DFT results

* C (Ia-3): GFN1-xTB (tight binding) cell volume V (16 atoms) 86.36 Å³
* Ge3P4 (P-43m, cubic): HSE06 unit cell volume 142.4 Å³, number of atoms in the cell 7